We ran r2SCAN+rVV10 on Ag3Ga4Se8 (P-4) and found that its unit-cell volume is 371.4 Å³ and its number of atoms in the cell is 15. We ran PET-MAD-S 1.6+D3(BJ) (machine-learned potential) on epsilon-indium monoselenide and found that its unit-cell volume (8 atoms) is 234.0 Å³ and its volume per atom is 29.25 Å³. When BiY₂Te (R3̄m, rhombohedral) is calculated with PBEsol, the unit-cell volume (hexagonal axes, Z = 3) is 351.1 Å³ and the volume per atom is 29.26 Å³. When BiScCa (I4/mmm, tetragonal) is calculated with r2SCAN+rVV10, the unit-cell volume (12 atoms) is 343.0 Å³. When Ta6Cd3Ag (Amm2) is calculated with optPBE-vdW, the unit-cell volume is 386.3 Å³ and the number of atoms in the cell is 20. When Ag₂Zr₃Hf (P4mm, tetragonal) is calculated with r2SCAN, the unit-cell volume is 126.5 Å³ and the number of formula units Z is 1. When Cd₄S₃Se (Cm, monoclinic) is calculated with LDA, the unit-cell volume is 401.0 Å³, the number of atoms in the cell is 16 and the volume per atom is 25.06 Å³. We ran r2SCAN+D3(BJ) on Al4NAs3 (Amm2) and found that its unit-cell volume is 302.6 Å³ and its number of formula units Z is 2. When TaBi₃O₈ (P1̄, triclinic) is calculated with r2SCAN, the unit-cell volume (Z = 1) is 173.2 Å³ and the volume per atom is 14.43 Å³. When PdHgF6 (R-3) is calculated with PBEsol, the unit-cell volume (hexagonal axes) is 337.5 Å³, the number of atoms in the cell is 24 and the volume per atom is 14.06 Å³. We ran MACE-MPA-0 (machine-learned potential) on WTeO₆ (P4mm, tetragonal) and found that its unit-cell volume (Z = 1) is 113.0 Å³. We ran r2SCAN on AlInBaSi (Pmc2₁, orthorhombic) and found that its unit-cell volume (64 atoms) is 1752 Å³. When Cu₂YSi₂ (I4/mmm, tetragonal) is calculated with PBEsol, the unit-cell volume (Z = 2) is 152.5 Å³ and the volume per atom is 15.25 Å³. When SrMoO₄ (strontium molybdate) (P2₁/c, monoclinic) is calculated with r2SCAN+U, the unit-cell volume (24 atoms) is 373.4 Å³ and the volume per atom is 15.56 Å³. When BaWO₄ (barium tungstate) (I4₁/amd, tetragonal) is calculated with r2SCAN, the unit-cell volume is 464.0 Å³ and the number of formula units Z is 4. When CdRb₂F₄ (I4/mmm, tetragonal) is calculated with rev-vdW-DF2, the unit-cell volume (14 atoms) is 273.7 Å³ and the volume per atom is 19.55 Å³.